Within r2SCAN+rVV10, SrCaZnSbP in Cmc21 (at 300 K) is found to have a median group velocity vg of the heat carriers in the most thermally resistive direction of 1.9 km s⁻¹ and a median lifetime of heat-carrying phonons along the direction of lowest thermal conductivity of 18 ps.